DFT results

| formula | space group | functional | calculated lowest direct bandgap [eV] |
|---|---|---|---|
| Cs2BaTe2 | #164 | HSE06 | 2.89 |